DFT results

dicobalt boride (I4/mcm, tetragonal), dilute Si impurity; r²SCAN (remark: it replaces Co); ΔH_soln (at solute saturation) 0.91 eV; volume change of the host lattice 0.0 Å³ per solute atom